First-principles data

Formula, Space group, Functional, Result
ThAgSbO, "P4/nmm, No. 129", r2SCAN, unit cell volume (Z = 2) 164.4 Å³
Mg₂AgAlSe₄, "I4̄2m, No. 121", r2SCAN, cell volume V (16 atoms) 408.0 Å³